DFT results

Mn1 Pd2 (C2/m) was studied in PBEsol (remark: not the ground state), where its magnetic moment equals 4.48 μB per formula unit.
Within PBE, Co6 Mo1 Ta1 (P4/mmm) (remark: doubtful; another spin order may be lower) is found to have a magnetic moment of 1.01 μB per formula unit.
Within LDA, Al1 Sb3 Sr3 (Cmce) is found to have a magnetic moment of 0.00 μB per formula unit.
Within r2SCAN, ZnS$_2$ (zinc disulfide) (P-42$_1$m) is found to have a magnetic moment of 0.00 μB per formula unit.
Br2 S1 W2 (Cmcm) was studied in r2SCAN+rVV10, where its magnetic moment equals 0.00 μB per formula unit.
Within r2SCAN+rVV10, CaSc$_2$O$_4$ (calcium scandate) (Pnma) is found to have a magnetic moment of 0.00 μB per formula unit.
CsTiOF3 (P31m) was studied in r2SCAN, where its magnetic moment equals 0.00 μB per formula unit.
Within r2SCAN+rVV10, As3 In1 Pd3 (Cm) is found to have a magnetic moment of 0.00 μB per formula unit.
Ag1 As1 Se1 (Pnma) was studied in r2SCAN, where its magnetic moment equals 0.00 μB per formula unit.
Within r2SCANh, cubic perovskite cesium calcium hydride is found to have a magnetic moment of 0.00 μB per formula unit.
Within PBE, Al1 Mg2 (P-62m) is found to have a magnetic moment of 0.00 μB per formula unit.
Within PBEsol, Mn4Ir2Co4CuAuAl4 (I-42m) (remark: another spin order may be lower) is found to have a magnetic moment of 17.06 μB per formula unit.
Co1 Ni2 (Immm) was studied in PBEsol+SOC, where its magnetic moment equals 2.91 μB per formula unit.
Within r2SCAN, FeAl (P4/mmm) is found to have a magnetic moment of 0.00 μB per formula unit.
Within r2SCAN+rVV10, Hg1 Te3 Tl4 (Ibam) is found to have a magnetic moment of 0.00 μB per formula unit.
Within r2SCAN+rVV10, Ag3 Bi2 K3 (R-3m) is found to have a magnetic moment of 0.00 μB per formula unit.
Within r2SCAN, Lu2 Mo1 O6 (C2/c) is found to have a magnetic moment of 0.00 μB per formula unit.
Within PBE+U, K6Co2O5 (P42/mnm) is found to have a magnetic moment of 0.00 μB per formula unit.
Within r2SCAN+rVV10, corundum (alumina) is found to have a magnetic moment of 0.00 μB per formula unit.
Within r2SCAN, Os2 Si2 U1 (I4/mmm) is found to have a magnetic moment of 0.00 μB per formula unit.
Within r2SCAN, Al1 Ge5 Mn6 Sc1 (P-6m2) is found to have a magnetic moment of 13.12 μB per formula unit.
Within LDA, Fe5 Ni4 Pt1 (P4/mmm) (remark: another spin order may be lower) is found to have a magnetic moment of 15.53 μB per formula unit.
Within PBE, Co7 Fe1 (Cmm2) (remark: another spin order may be lower) is found to have a magnetic moment of 13.86 μB per formula unit.
CaTiGeO5 (C2/c) was studied in HSE06, where its magnetic moment equals 0.00 μB per formula unit.